Simulation summary

crystal & space group & theory & result \\
\hline
BaSe & P6$_{3}$/mmc, hexagonal & PET-OMAD-S (machine-learned potential) & cell volume V 139.6 Å³; number of atoms in the cell 4 \\
SnZr$_{2}$Mg & P4/mmm, tetragonal & vdW-DF-C09 & cell volume V (4 atoms) 85.00 Å³ \\
OsPb$_{31}$Se$_{32}$ & Fmm2, orthorhombic & r2SCAN+rVV10 & cell volume V (256 atoms) 7319 Å³ \\
Mg2C & Fm-3m & DFT-LDA & cell volume V 156.9 Å³; number of atoms in the cell 12 \\
cubic SnSrO$_{3}$ & - & AM05 & cell volume V (Z = 1) 68.46 Å³ \\
C17H13IN2O2Pd & P-1 & r2SCAN+rVV10 & cell volume V (72 atoms) 785.5 Å³; volume per atom 10.91 Å³ \\
Mg$_{4}$La$_{3}$Sb$_{5}$O$_{21}$ & P1, triclinic & r2SCAN+U & cell volume V 834.9 Å³; number of formula units Z 2 \\
AlScBi$_{2}$O$_{6}$ & P4/mmm, tetragonal & MACE-MPA-0 (machine-learned potential) & cell volume V (10 atoms) 123.6 Å³ \\